We ran r²SCAN+U+rVV10 shifted to the HSE06 gap on Fe2InI8 [Cm, no. 8] and found that its computed absorption onset relative to the band gap is 0.05 eV, its energy at which direct absorption first reaches 10 per micrometre is 1.84 eV, its absorption coefficient at 589 nm from direct transitions is 11 per μm and its maximum theoretical PV efficiency for a 0.5-micrometer-thick absorber (direct absorption only) is 30.7 %.
We ran r²SCAN on CuNi2SeS2 [Cmc2_1, no. 36] and found that its Cu 3d electron count per atom (filled states) is 9.6, its mean energy of the filled copper 3d states measured from the Fermi level is -2.50 eV, its Ni 3d electron count per atom (filled states) is 8.6, its mean energy of the filled nickel 3d states measured from the Fermi level is -2.44 eV, its Se 4p electron count per atom (filled states) is 4.7 and its mean energy of the filled selenium 4p states measured from the Fermi level is -3.38 eV.
When La12MgCu5 [Immm, no. 71] is calculated with r²SCAN, the N(E_F) is 1.25 per eV per atom.
When CsTaF6 [R-3] is calculated with r²SCAN, the mass per unit volume is 4.90 g cm⁻³ and the signed distance to the hull of all other phases (positive above) is -65 meV atom⁻¹.
We ran r²SCAN+rVV10 shifted to the HSE06 gap on C12H20N2O6 [P-1, no. 2] and found that its refractive index n at 54° from [100] (λ = 589 nm) is 1.51, its refractive index n at 43° from [100] (λ = 589 nm) is 1.65 and its index of refraction at 589 nm for light polarized 35° from the c-axis is 1.70.
When La3MnGaS7 [P63] is calculated with r²SCAN shifted to the HSE06 gap, the ordinary index n_o at 589 nm (E ⊥ c) is 2.61 and the n_c(589 nm) is 2.62.
We ran r²SCAN on Co2Si3Te3 [R-3, no. 148] and found that its computed bandgap is 0.84 eV.
When In3Te2 [R-3m] is calculated with r²SCAN+rVV10, the modulus of rigidity is 20.5 GPa, the Young's modulus of elasticity is 52.0 GPa, the negative ratio of transverse to axial strain is 0.27, the mass per unit volume is 6.61 g cm⁻³, the K is 37.2 GPa and the universal anisotropy index (5G_V/G_R + K_V/K_R − 6) is 1.4.
We ran r²SCAN+U on the (110) surface of Li2FeSiO4 [Pmn21] (ending in Fe over O, from the bulk band edges) and found that its CBM depth below vacuum is 1.40 eV.
We ran GGA-PBEsol on La2GeMoO8 [I-4, no. 82] (+0.8% biaxial strain in the (001) plane) (remark: without LO-TO splitting) and found that its highest phonon wavenumber at q = 0 (without LO–TO splitting) is 874 cm-1.
When Sr(N3)F [P2_1/m, no. 11] is calculated with r²SCAN (remark: has imaginary modes), the frequency of the most unstable phonon mode is -27 cm-1, the upper limit of the phonon spectrum is 2263 cm-1 and the highest Γ-point LO phonon wavenumber is 2261 cm-1.
We ran HSE06 on Mg migration by the vacancy mechanism in MgO (rock-salt, charge -2) (remark: not checked against measurements) and found that its single-hop diffusion barrier at the shortest hop distance of 2.97 Å is 2.02 eV.